When BaMgCdGe₂ (space group F222, orthorhombic) is calculated with BEEF-vdW, the conventional cell volume is 518.2 Å³ and the number of formula units Z is 4. We ran revTPSS on β-MgMoO₄ and found that its unit cell volume is 652.3 Å³, its number of atoms in the cell is 48 and its volume per atom is 13.59 Å³. We ran r²SCAN on Cr(OH)₂ (space group P1, triclinic) and found that its unit-cell volume (Z = 2) is 90.30 Å³. We ran r²SCAN on Ga6PN5 (space group P31m) and found that its volume of the conventional unit cell (12 atoms) is 151.3 Å³ and its volume per atom is 12.61 Å³. We ran r²SCAN on SrSnSSe (space group P4/mmm, tetragonal) and found that its unit cell volume is 111.1 Å³, its number of atoms in the cell is 4 and its volume per atom is 27.76 Å³. When NbRu (space group P4/nmm, tetragonal) is calculated with LAK, the conventional cell volume is 66.96 Å³, the number of formula units Z is 2 and the volume per atom is 16.74 Å³. We ran r²SCAN on antifluorite K2O (space group Fm-3m) and found that its volume of the conventional unit cell (Z = 4) is 257.6 Å³. We ran PET-OMAD-S (machine-learned potential) on BaPbW₂O₈ (space group I-4m2, tetragonal) and found that its conventional cell volume is 436.0 Å³, its number of formula units Z is 2 and its volume per atom is 18.17 Å³. When zinc-blende MgSe (space group F-43m) is calculated with vdW-DF-cx, the volume of the conventional unit cell is 216.6 Å³ and the number of formula units Z is 4. We ran r2SCAN+U on CoTiTaO6 (space group P42nm) and found that its volume of the conventional unit cell is 185.9 Å³, its number of atoms in the cell is 18 and its volume per atom is 10.33 Å³. We ran r2SCAN+rVV10 on Rb2TiTeSe2 (space group Cmcm) and found that its volume of the conventional unit cell is 792.2 Å³, its number of atoms in the cell is 24 and its volume per atom is 33.01 Å³. We ran r²SCAN on Na5Bi2H (space group C2/m) and found that its volume of the conventional unit cell is 423.5 Å³ and its number of atoms in the cell is 16. We ran r²SCAN on TcGe (space group P2₁3, cubic) and found that its unit cell volume is 116.0 Å³ and its number of formula units Z is 4. When ferrite (Fe) is calculated with revPBE+D3, the volume of the conventional unit cell is 22.04 Å³ and the number of atoms in the cell is 2. When ScGaN₂ (space group Amm2, orthorhombic) is calculated with GGA-PBEsol, the unit cell volume (24 atoms) is 249.4 Å³. We ran HSE06+D3 on C₄₂H₂₂O₂N₆S₈ (space group P-1, triclinic) and found that its volume of the conventional unit cell is 876.0 Å³ and its number of atoms in the cell is 80.